Computed values

Formula, Space group, Theory, Nb–Sn nearest-neighbor distance [angstrom], Closest Nb–Nb contact distance [angstrom], La–Sn nearest-neighbor distance [angstrom]
Sn6Nb6La, Immm, DFT (r2SCAN), 2.90, 2.91, 3.23